DFT results

Calculations on La1 Li2 O2 Pu1 Se2 (#99) with r²SCAN shifted to the HSE06 gap yield a calculated absorption onset relative to the band gap of 0.05 eV, a photon energy at which the direct absorption coefficient reaches 10 μm⁻¹ of 4.80 eV, a direct optical absorption coefficient α at λ = 589 nm of 0.00 per μm and an ideal solar cell efficiency for a 0.5 μm thick absorber with direct absorption only of 9.0 %.

With r2SCAN meta-GGA, we obtain for Gd1 S6 Y3 (#11) a mean Bader atomic volume of gadolinium of 16.9 Å3, a mean Bader atomic volume of yttrium of 14.4 Å3 and a mean Bader atomic volume of sulfur of 29.0 Å3.

Calculations on Be1 Cs1 O4 V1 (#62) with r2SCAN meta-GGA yield a mh* along b of 1.2 m₀ and a c-axis hole effective mass of 1.4 m₀.

With MACE-MPA-0 (machine-learned potential), we obtain for In2 Ni2 Sr1 (#12) a G_Hill of 25.34 GPa, a Young's modulus (Voigt–Reuss–Hill average) of 63.74 GPa, a VRH Poisson's ratio of 0.258, a longitudinal acoustic velocity (polycrystalline average) of 3.461 km s⁻¹, a vt (polycrystal) of 1.977 km s⁻¹ and a Debye temperature derived from elastic moduli of 232.5 K.

With r2SCAN meta-GGA, we obtain for the Cu10 Hg3 S20 Sn5 Zn2(001) surface (#5) (outermost layer a half-occupied layer of Hg, subsurface S, Cu, S, Sn, S, Cu, S, Hg, S, Cu, S, Sn and S, from the bulk band edges) a surface ionization potential (IP) of 5.01 eV.

Calculations on Se1 Te1 Zr2 (#38) with r²SCAN+SOC yield an average volume per atom of 22.1 A^3/atom.

With HSE06 hybrid DFT, we obtain for As1 Hf1 Ni1 O6 (#102) a largest sphere-integrated Ni moment magnitude of 0.99 μB.

Calculations on Bi4Ge3O12 (I-43d) with r²SCAN+rVV10 yield a K0 of 64 GPa.

With optB88-vdW, we obtain for Ge1 Te1 (#62) (remark: doubtful: it includes the strain energy of another functional's geometry) a formation energy per atom of -0.12 eV/atom. When Ge1 Te1 (R3m) is measured, the formation enthalpy is -7.8 kcal/mol, or -0.169 eV/atom (298 K).

Calculations on LaCu2Si2 (I4/mmm) with r2SCAN meta-GGA yield a Tc using a Morel–Anderson pseudopotential μ* of 0.10 of 0.00 K and a Tc using a Morel–Anderson pseudopotential μ* of 0.16 of 0.00 K.

With r²SCAN with HSE06 band edges, we obtain for interstitial Ta in Zn2TaN3 (Cmc21) (in equilibrium with the phases into which the crystal would decompose) (remark: further charges may be stable) a defect formation energy at the valence band maximum (q = +1) of 5.54 eV.

With HSE06 hybrid DFT, we obtain for O vacancy in TmMoO4F (C2/m) (site 8j at 0.21 0.31 0.16) (remark: further charges may be stable; 4f levels left out) a (+2/+1) double donor level above the valence band of 3.28 eV, a (+2/+1) double donor level below the conduction band of 1.94 eV, a (+1/0) donor level above the valence band of 4.88 eV, a donor ionization energy (+1/0) of 0.34 eV, an acceptor ionization energy (0/−1) of 5.16 eV and a (0/−1) acceptor level below the conduction band of 0.06 eV.

With r²SCAN+rVV10, we obtain for Ge1 Rb1 S1 Se2 Tl1 (#12) a formation energy per atom of -0.77 eV/atom.

Calculations on CoPt5Cu4 (P4/mmm) with EAM (force field) (remark: without LO-TO splitting) yield a top zone-centre optical mode of 243 cm⁻¹.

Calculations on S1 Ti3 (#63) with r2SCAN meta-GGA yield a DOS near EF (about ±0.4 eV) of 0.738 states/eV per atom.

With r2SCAN meta-GGA, we obtain for a neutral Va_Ag center in Ag5 Ba1 In1 (#62) (site 4c at 0.43 0.25 0.6, Ag-rich) an energy of formation with atoms fixed at their unrelaxed positions of 0.50 eV and a Δμ_tot of 0.0 μB.

Calculations on Ag1 Ni1 Pt1 Zn1 (#119) with PET-OMat-S (machine-learned potential) yield a G_Hill of 33.66 GPa, a Young's modulus (Voigt–Reuss–Hill average) of 93.67 GPa, an elastic stiffness constant C11 of 158.0 GPa, an elastic stiffness constant C12 of 130.2 GPa, an elastic stiffness constant C13 of 137.2 GPa and an elastic stiffness constant C33 of 179.0 GPa.

With PBEsol+DMFT, we obtain for S2 Se2 V1 W1 (#187) a highest long-lived on-site d-electron moment in the paramagnetic (PM) phase of 0.536 μB, a maximum instantaneous local moment of a d shell of 1.830 μB and a m*/m_band of 1.475.

Calculations on Br1 I4 Rb5 (#139) with r²SCAN with spin–orbit coupling yield a spin-orbit-induced spin splitting in the valence band of 0.00 meV, a spin-splitting coefficient αVB of 0.00 eV Å, a spin splitting of the conduction band of 0.00 meV and a spin-splitting parameter α of the conduction band of 0.00 eV Å.

With r2SCAN meta-GGA, we obtain for RbH3P2O6 (P-1) a CBM effective mass of 2.50 m₀.

Calculations on Ge1 Pd2 Sr5 (#140) with r2SCAN meta-GGA yield an intraband plasma frequency of 1.96 eV, a root-mean-square Fermi velocity of 2.90 ×10⁵ m/s, a product of resistivity and mean free path of 39.9 ×10⁻¹⁶ Ω m², a lowest free-carrier plasma energy of 1.92 eV, a largest principal plasma frequency of 2.03 eV and a product of bulk resistivity and mean free path (ρ0λ) along the optimal axis of 38.0 ×10⁻¹⁶ Ω m².

With r²SCAN with HSE06 band edges, we obtain for a Li_i center in γ-TeO2 (remark: further charges may be stable) a no-phonon line energy for hole trapping by the defect in charge state 0 of 3.33 eV, a dFC (hole capture, initial charge state 0) of 1.64 eV, an average phonon energy for hole capture in charge state 0 of 46 meV, a lower limit on the Huang–Rhys factor for hole capture by a center of charge 0 of 36.0, a crossing-point barrier for nonradiative multiphonon hole capture by the center in charge state 0 of 0.43 eV and a peak photon energy emitted if hole capture by the 0 charge state is radiative of 1.69 eV.

With r²SCAN+rVV10, we obtain for Cs1 P2 S4 Sc1 Se3 (#5) an energy separation between the two highest valence bands of 0.06 eV.

Calculations on O3 W1 (#19) with GW (G₀W₀@r²SCAN) yield a calculated band-gap energy of 3.31 eV. When O3 W1 (γ, monoclinic I) is measured, the band gap is 2.6 eV (298 K).

With SG4, we obtain for Cd1 Cu2 Ge1 S1 Se2 Te1 (#8) (remark: doubtful: the gap is so narrow that the bands may be crossed or inverted) a calculated band-gap energy of 0.04 eV.

With r²SCAN+rVV10, we obtain for Cd1 Cs1 La1 Te3 (#63) an energy separation between the two highest valence bands of 0.00 eV.

With r2SCAN meta-GGA, we obtain for Lu2S3 (Pnma) (+1% uniaxial strain along [001]) a longest S bond length in the first coordination shell of 2.806 Å and a mean lateral strain ε_lat of -0.260 %.

Calculations on Be1 Mg1 O2 (#166) with HSE06 hybrid DFT yield a calculated band-gap energy of 4.76 eV.

With r2SCAN meta-GGA, we obtain for Na2SrP4O12 (P4/nbm) an energy separation between the two highest valence bands of 0.07 eV.

Calculations on the O6 Ru2 Sr1(10-10) surface (#193) (outermost layer a half-occupied layer of SrO2, subsurface Ru) with r2SCAN meta-GGA yield an offset of occupied surface levels above the VB edge of 0.37 eV and a mean in-plane tensile surface stress of -0.7 N/m.

Calculations on CoNiSb4 (P2/m) with r2SCAN meta-GGA yield an unscreened Drude plasma frequency ħω_p of 3.99 eV, an unscreened plasma energy (minimum over polarisation directions) of 2.96 eV, a lowest plasmon frequency of 17.40 eV, an αs (opaque sample) of 44 %, a light transmittance τv of a 10 nm layer of 14 % and a spectral width of the indefinite-permittivity range of 0.00 eV.

With r2SCAN meta-GGA, we obtain for O6 Rh1 Y2 Zn1 (#14) a CBM effective mass of 14.00 m₀.